Na2CrVSe4 (P2/m)
functional: r²SCAN
formation energy: -1.13 eV/atom

CuBF₅ (P2₁/c)
functional: r2SCAN+U+rVV10
formation energy: -2.53 eV/atom